| Formula | Space group | Case | Method | Remark | Result |
|---|---|---|---|---|---|
| B₂CCe | R3̄m, rhombohedral | - | DFT-r2SCAN | - | mean imaginary dielectric constant ε₂ due to interband transitions at wavelengths of 800 to 2500 nm 26 |
| vanadium fluoride VF₂ | Pa3̄, cubic | temperature: 300 | Boltzmann equation in the hybrid HSE06 | without scattering by spins | average lattice thermal conductivity at 300 K from the Boltzmann transport equation (HSE06) 14.97 W/m·K; HSE06 Boltzmann-transport lattice thermal conductivity κl along the poorest-conducting direction at 300 K 14.97 W/m·K; max/min LTC anisotropy at 300 K (DFT-HSE06 + BTE) 1.00 |
| barium iridium zinc nitride Ba₂IrZnN | P4/mmm, tetragonal | - | DFT-HSE06 | - | bulk modulus K 62 GPa |
| Sr-Au-Zn compound SrAu₄Zn₂ | I4/mmm, tetragonal | - | DFT-r2SCAN | - | principal EFG component Vzz at the Sr site -0.49 ×10²¹ V/m²; strontium electric field gradient (EFG) asymmetry parameter 0.00; magnitude of CQ(Sr) 3.64 MHz; frequency of the uppermost Sr NQR line 0.607 MHz; principal EFG component Vzz at the Zn site -0.31 ×10²¹ V/m²; zinc electric field gradient (EFG) asymmetry parameter 0.00 |